crystal; space group; method; superconducting transition temperature from anisotropic Eliashberg theory [K]
tetragonal MoTc4Si3; I4/mcm; anisotropic Eliashberg theory in PBEsol; 13.1